Simulation summary

## PdGe2Te4 (space group R-3m)
r²SCAN+rVV10 results
spectral extent of optical hyperbolicity: 0.00 eV
avg. Im ε_inter for λ from 800 to 2500 nm: 42

## monoclinic TiTa2Nb6 (space group C2/m, No. 12)
r2SCAN results
spectral extent of optical hyperbolicity: 0.00 eV
avg. Im ε_inter for λ from 800 to 2500 nm: 43

## tetragonal La2ScZn3Ga4 (space group P-4m2, No. 115)
r2SCAN results
spectral extent of optical hyperbolicity: 0.00 eV
avg. Im ε_inter for λ from 800 to 2500 nm: 39

## monoclinic Ca8RhIn2 (space group C2/m, No. 12)
r2SCAN results
spectral extent of optical hyperbolicity: 0.00 eV
avg. Im ε_inter for λ from 800 to 2500 nm: 29

## hexagonal Mo2FeNi3 (space group P63/mmc, No. 194)
r2SCAN results
spectral extent of optical hyperbolicity: 0.00 eV
avg. Im ε_inter for λ from 800 to 2500 nm: 56

## orthorhombic AgCuS2 (space group Pmmm, No. 47)
r2SCAN results
spectral extent of optical hyperbolicity: 0.16 eV
avg. Im ε_inter for λ from 800 to 2500 nm: 8.4

## tetragonal Rh5IrPd2 (space group I4/mmm, No. 139)
r2SCAN results
spectral extent of optical hyperbolicity: 0.00 eV
avg. Im ε_inter for λ from 800 to 2500 nm: 102

## KNa6Au4 (space group P-6m2)
r2SCAN results
spectral extent of optical hyperbolicity: 0.00 eV
avg. Im ε_inter for λ from 800 to 2500 nm: 21